Simulation summary

With HSE, we obtain for the (010) surface of Ca6Zn5Ga in Cmmm (7.6 Å film) a calculated band gap of 0.0 eV.
Calculations on tetragonal MgSc2ZrN4 in I-42m, #121 with GGA-PBEsol yield a hole mass (harmonic mean over directions) of 1.742 m_e, a shear modulus (Hill average) of 45.67 GPa, a Young's modulus (Hill average) of 123.4 GPa, an elastic constant C11 of 167.4 GPa and an elastic constant C12 of 121.3 GPa.
Calculations on the point defect Se_i in monoclinic In2Te2Se in Cc, #9 (in the growth limit that most favours this defect) with r²SCAN+rVV10 with HSE06 band edges yield a formation energy with Fermi level in mid gap of 1.29 eV.
With r²SCAN with HSE06 band edges, we obtain for Er on Ge's site in Ge2ON2 in Cmc21 (remark: further charges may be stable) a zero phonon line (electron capture at charge 0) of 3.00 eV, a relaxation energy (electron capture at charge 0) of 0.87 eV, a mean phonon energy (electron capture at charge 0) of 56 meV, a lower bound on the Huang Rhys factor (electron capture at charge 0) of 15.4, a classical barrier to nonradiative capture (electron capture at charge 0) of 1.31 eV and an emission peak if radiative (electron capture at charge 0) of 2.13 eV.
Calculations on a (11-20) slab of hexagonal SrCuAs in P63/mmc, #194 (4.2-Å-thick slab) with HSE yield a calculated band gap of 1.5 eV.
With r²SCAN, we obtain for Mg2AuGa8 in P4/mmm a bulk modulus of 62 GPa.
With PET-MAD-S 1.6+D3(BJ) (machine-learned potential), we obtain for tetragonal CsRbCd2P2 in P4mm, #99 (-0.8% isotropic strain within the (001) plane) (remark: without LO-TO splitting) a highest zone-center phonon frequency of 253 cm-1.
Calculations on triclinic CsFe2SnBr8 in P1, #1 with HSE yield a calculated least direct gap of 1.93 eV and a calculated band gap with spin-orbit coupling of 1.86 eV.
Calculations on hexagonal Hf5AgSn3 in P63/mcm, #193 with r²SCAN yield a field gradient Vzz (Ag) of -3.78 ×10²¹ V/m², a field gradient's asymmetry (Ag) of 0.00, a field gradient Vzz (Sn) of 4.86 ×10²¹ V/m² and a field gradient's asymmetry (Sn) of 0.41.
Calculations on trigonal Ca3Cu2Zn2P4 in P-3m1, #164 with r²SCAN with spin–orbit coupling (remark: The undoped crystal's own electrons and holes change the coefficient by 10 μV/K or more up to 10¹⁸ per cm³ at 300 K, up to 10¹⁹ at 600 K and up to 10²⁰ at 900 K, and the second set's often at heavier doping and lower temperature too. Those values hang on the gap, and on giving electrons and holes the same relaxation time. r2SCAN usually makes a gap too narrow. HSE06 gives these bands a gap of 0.64 eV) yield a undoped Seebeck coefficient (a, 300 K) of 222 μV/K, a undoped Seebeck coefficient (a, 600 K) of 137 μV/K, a undoped Seebeck coefficient (a, 900 K) of 96 μV/K, a undoped Seebeck coefficient (c, 300 K) of -423 μV/K, a undoped Seebeck coefficient (c, 600 K) of -352 μV/K and a undoped Seebeck coefficient (c, 900 K) of -319 μV/K.
Calculations on the (10-10) surface of Ta6CN2 in P-31m (ending in Ta2N over Ta2C) with r²SCAN yield an outer atoms move out from slab middle (Ta) of -0.15 Å and an outer atoms move out from slab middle (N) of -0.01 Å.
With r²SCAN, we obtain for orthorhombic Au2InSb in Amm2, #38 a states at the Fermi level of 0.36 per eV per atom.
Calculations on holes in the valence band of tetragonal Ag2BeSnS4 in I-42m, #121 with HSE06 with spin–orbit coupling yield a highest power factor over relaxation time (300 K) of 16 ×10¹⁰ W/(m K² s), a highest power factor over relaxation time (600 K) of 38 ×10¹⁰ W/(m K² s) and a highest power factor over relaxation time (900 K) of 54 ×10¹⁰ W/(m K² s).
Calculations on triclinic C12H8F6O3 in P-1, #2 with r²SCAN+rVV10 yield an electron density of states mass of 7.5 m_e, an effective density of conduction states at 300 K of 5.1e+20 per cm³, a distance to the next conduction band of 0.00 eV, a hole mass of 10 m_e, a hole density of states mass of 11 m_e and an effective density of valence states at 300 K of 9.4e+20 per cm³.
With HSE06, on the structure from r²SCAN, we obtain for Fe2GeO4 in Fd-3m an electronic permittivity of 4.22.
Calculations on tetragonal La2PdAu3Ge4 in P-4m2, #115 with r²SCAN yield a formation energy of -0.7 eV/atom.
Calculations on rhombohedral Na3Lu4YAg2O10 in R-3m, #166 with HSE yield a calculated least direct gap of 4.53 eV.
With r²SCAN, we obtain for Sc2CBr in R-3m a net magnetic moment of 0.0 μB/atom.
Calculations on holes in the valence band of monoclinic In3AlN4 in Cm, #8 with HSE06 with spin–orbit coupling yield a highest power factor over relaxation time (300 K) of 12 ×10¹⁰ W/(m K² s), a highest power factor over relaxation time (600 K) of 35 ×10¹⁰ W/(m K² s) and a highest power factor over relaxation time (900 K) of 57 ×10¹⁰ W/(m K² s).
With r²SCAN, we obtain for tetragonal Fe5NiSi2 in P-4m2, #115 an interband ε2 (0.5 eV) of 22, an interband ε2 (0.75 eV) of 17, an interband ε2 (1 eV) of 18, an interband ε2 (1.25 eV) of 16, an interband ε2 (1.5 eV) of 19 and an interband ε2 (2 eV) of 21.
Calculations on orthorhombic W2MoAl in Ama2, #40 with r²SCAN yield a quadrupole coupling size (Al) of 0.695 MHz and a highest NQR line (Al) of 0.186 MHz.
With r²SCAN, we obtain for orthorhombic Cu2Au8Sn in Cmmm, #65 an absorption of a small sphere in water (400 to 700 nm) of 22 μm²/μm³ and an absorption of a small sphere in water (700 to 1350 nm) of 3.1 μm²/μm³.
With r²SCAN, we obtain for tetragonal Li2TlAlSe4 in I-4, #82 (-3% biaxial strain in (001), no Poisson relaxation) a calculated band gap of 1.9 eV.
With r²SCAN, we obtain for LiNb2O5 in Cc a density of 4.90 g/cm³, an energy above competing phases of 77 meV/atom and a cohesive energy of 6.30 eV/atom.